Calculated properties

| Compound | Symmetry | System | Functional | Remark | Result | experiment |
|---|---|---|---|---|---|---|
| Ba6SnNb4O18 | R-3m | La on Ba's site, site 6c at 0 0 0.09 | r2SCAN with HSE06 band edges | further charges may be stable | emission width at 300 K (hole capture at charge 0) 0.64 eV | - |
| CaTe<sub>2</sub>O<sub>5</sub> | P2<sub>1</sub>/c | H interstitial | DD-RSH-CAM | - | transition level above valence band (+1/-1) 4.50 eV; transition level below conduction band (+1/-1) 1.70 eV | - |
| Mg2Ag4In3 | R-3m | - | r²SCAN | - | volume 20.2 Å³/atom | - |
| LaSH | P-6m2 | at a pressure of 9 GPa | PBEsol | - | electron effective mass 0.34 m_e | - |
| CsCr<sub>3</sub>Se<sub>3</sub> | P6<sub>3</sub>/m | - | r²SCAN | - | Curie Weiss temperature -1440 K; magnon bandwidth 224 meV; slowest magnon speed 8.0 km/s | - |
| Ce<sub>2</sub>PdIn<sub>8</sub> | P4/mmm | - | PBEsol | - | largest spin moment on one atom 0.505 μB | - |
| LiPbPaS<sub>4</sub> | Imma | - | r2SCAN+rVV10 | - | electron effective mass 7.10 m_e | - |
| CuPO<sub>4</sub> | I-4 | - | r²SCAN | - | field gradient Vzz (Cu) -17.3 ×10²¹ V/m²; field gradient's asymmetry (Cu) 0.00; quadrupole coupling size (Cu) 92.0 MHz; highest NQR line (Cu) 46.0 MHz; field gradient Vzz (P) 0.30 ×10²¹ V/m²; field gradient's asymmetry (P) 0.00 | - |
| double perovskite Sr<sub>2</sub>CaWO<sub>6</sub> | P2<sub>1</sub>/c | - | r2SCAN shifted to the HSE06 gap | - | refractive index at 589 nm (at 10° from c) 2.04; refractive index at 589 nm (along b) 2.05; refractive index at 589 nm (nearly perpendicular to the bc plane) 2.06 | - |
| CaCrF<sub>4</sub> | I4/mcm | - | r2SCAN+U and HSE06 | - | electronic permittivity 2.29; ionic permittivity 4.64; refractive index 1.51; birefringence 0.004; reflectance below the gap 0.042; electronic polarisability 5.57 Å³ per formula unit | - |
| GaGeSe | P-3m1 | - | HSE06 | - | calculated least direct gap 1.08 eV; calculated band gap with spin-orbit coupling 0.97 eV | - |
| CoPd9Pt2 | P4/mmm | - | r²SCAN | - | formation energy -0.02 eV/atom | - |
| Ca<sub>2</sub>Cu<sub>3</sub>InGa<sub>4</sub> | P-4m2 | - | r²SCAN | - | nearest neighbours (Cu–Ga) 2.38 Å; nearest neighbours (In–Ga) 2.66 Å; nearest neighbours (Ca–Ga) 3.17 Å | - |
| amorphous Zn48Sn35Ga17 oxide | - | - | r2SCAN+rVV10 | a learned potential made the glass; this method failed its lab check; its conductivities tend to be low | Allen-Feldman thermal conductivity (600 K) 0.903 W/(m K) | - |
| Ru<sub>5</sub>Si<sub>3</sub> | Pbam | - | r²SCAN | - | colour CIELAB (L*) 79; colour CIELAB (a*) 1; colour CIELAB (b*) -3; colour CIELAB (C*) 3 | - |
| La<sub>4</sub>Zr<sub>3</sub>O<sub>12</sub> | P-1 | - | r2SCAN + spin-orbit coupling | - | r2SCAN gap with the coupling 4.37 eV | - |
| HfNi<sub>2</sub>Ga/3C-SiC(001) contact | - | - | r2SCAN with HSE06 band edges | this method failed its lab check | electron barrier 0.78 eV; hole barrier 1.44 eV | - |
| Sr<sub>2</sub>AgZn | Fm-3m | - | r²SCAN | - | colour CIELAB (L*) 69; colour CIELAB (a*) 13; colour CIELAB (b*) -10; colour CIELAB (C*) 16 | - |
| Y<sub>2</sub>AlF<sub>9</sub> | P-3m1 | (0001)-oriented surface, half a plane of F termination above Al, from the bulk band edges | HSE06 | - | surface ionization energy 12.61 eV | - |
| AgUNbO6 | P-31c | - | r²SCAN | - | volume 14.3 Å³/atom | - |
| Ba<sub>6</sub>ZnAl | I4/mmm | - | r²SCAN | - | field gradient Vzz (Zn) -0.24 ×10²¹ V/m²; field gradient's asymmetry (Zn) 0.00; quadrupole coupling size (Zn) 0.707 MHz; highest NQR line (Zn) 0.212 MHz; field gradient Vzz (Al) 0.38 ×10²¹ V/m²; field gradient's asymmetry (Al) 0.00 | - |
| Zr6TiIn | P4/mmm | - | r²SCAN | - | plasma frequency 2.30 eV; rms Fermi velocity 1.97 ×10⁵ m/s; resistivity times mean free path 19.9 ×10⁻¹⁶ Ω m²; lowest plasma frequency 2.17 eV; highest plasma frequency 2.36 eV; resistivity times mean free path along best axis 18.6 ×10⁻¹⁶ Ω m² | - |
| ZnMnSnO4 | P4122 | at 600 K | r2SCAN+U | - | lattice thermal conductivity within one 100 nm grain (a) 2.3 W/(m K); lattice thermal conductivity within one 100 nm grain (b) 2.3 W/(m K); lattice thermal conductivity within one 100 nm grain (c) 2.5 W/(m K) | - |
| Ba(BF4)(PF6) | P-62m | neutral Ba vacancy, site 2d at 1/3 2/3 0.5, Ba-rich | r²SCAN | - | formation energy 16.04 eV | - |
| Sc<sub>4</sub>NTe<sub>3</sub> | Cmmm | - | r²SCAN | - | resistivity times mean free path along worst axis 46.7 ×10⁻¹⁶ Ω m²; spin polarisation of current -4 % | - |
| Cu<sub>10</sub>Zn<sub>2</sub>Sb<sub>4</sub>S<sub>13</sub> | I-42m | - | r²SCAN | - | mean Bader charge (Cu) 0.51 e; mean Bader charge (Zn) 0.86 e; mean Bader charge (Sb) 1.09 e; mean Bader charge (S) -0.86 e | - |
| Hf<sub>3</sub>Ni<sub>2</sub>Au<sub>3</sub> | P-62m | - | r²SCAN | - | shear modulus 62.7 GPa; Young's modulus 167 GPa; Poisson ratio 0.33; density 15.2 g/cm³; hydrostatic bulk modulus 165 GPa; universal anisotropy index 0.19 | - |
| TaRuP | Pnma | n-type conduction | r2SCAN + spin-orbit coupling | The undoped crystal's own electrons and holes change the coefficient by 10 μV/K or more up to 10²¹ per cm³ at 300 K, up to 10²¹ at 600 K and up to 10²¹ at 900 K, and the second set's often at heavier doping and lower temperature too. Those values hang on the overlap, and on giving electrons and holes the same relaxation time. r2SCAN can close a real gap. HSE06 gives these bands no gap | Seebeck coefficient at 300 K (doping 1e+18 per cm³) -1 μV/K; Seebeck coefficient at 300 K (doping 1e+19 per cm³) -1 μV/K; Seebeck coefficient at 300 K (doping 1e+20 per cm³) -1 μV/K; Seebeck coefficient at 300 K (doping 1e+21 per cm³) -2 μV/K | - |
| layered perovskite potassium tetrafluoronickelate(II) | - | - | r2SCAN+U | - | Neel temperature 78 K; mean field temperature 193 K; Curie Weiss temperature -199 K; magnon bandwidth 50 meV; fastest magnon speed 21 km/s | Néel temperature 97.1 K (neutron diffraction) |
| Ba3LaFe2O9 | P-3m1 | - | r2SCAN+U | - | plasma frequency 2.22 eV; rms Fermi velocity 4.14 ×10⁵ m/s; resistivity times mean free path 42.0 ×10⁻¹⁶ Ω m²; lowest plasma frequency 2.21 eV; highest plasma frequency 2.25 eV; resistivity times mean free path along best axis 40.1 ×10⁻¹⁶ Ω m² | - |
| TiV<sub>3</sub>C<sub>2</sub> | Cm | treated as non-magnetic | r²SCAN | - | volume 11.3 Å³/atom | - |
| CuCdHgGaSe<sub>4</sub> | C2 | - | SCAN0 | - | calculated band gap 1.69 eV | - |